DFT results

Compound; Space group; Functional; Remark; Result
Y10Pt5Sb; P4/nbm; DFT (r2SCAN); -; volume of the conventional unit cell (32 atoms) 798.1 Å³
VOCl; Pmmn; RPBE; it relaxed far from the starting structure; "cell volume V 121.9 Å³; number of atoms in the cell 6; volume per atom 20.31 Å³"
triclinic AgSiF₆; P-1; DFT (r2SCAN); -; unit cell volume (Z = 1) 96.48 Å³
Nb2CSi; R-3m; DFT (PBEsol); -; "unit cell volume (hexagonal axes) 166.7 Å³; number of formula units Z 3; volume per atom 13.89 Å³"